{"compound": "Pt5TlSb", "space_group": "P4/mmm", "method": "r2SCAN meta-GGA", "ΔHf [eV per atom]": -0.2}
{"compound": "GaInBP3", "space_group": "P3m1", "method": "PET-OMat-S (machine-learned potential)", "bulk modulus [GPa]": 80}
{"compound": "SrTa2O6", "space_group": "P4/mmm", "method": "DFT (PBE)", "ΔHf [eV per atom]": -3.0}
{"compound": "cadmium mercury zinc telluride CdHgZnTe3", "space_group": "#1", "method": "Stillinger-Weber (force field)", "Voigt–Reuss–Hill shear modulus [GPa]": 18.06, "VRH Young's modulus [GPa]": 47.89, "highest Γ-point phonon frequency of the simulation cell [cm⁻¹]": 260.1, "enthalpy of mixing ΔH_mix from the Cc end members Cd2ZnTe3 and Hg2ZnTe3 [meV per atom]": -0.041, "Poisson's ratio (Voigt–Reuss–Hill average)": 0.326, "longitudinal sound velocity vl (polycrystalline) [km s⁻¹]": 3.253}